Computed values

delta-YH2 (space group Fm-3m) by GGA-PBEsol -> cell volume V (Z = 4) 136.8 Å³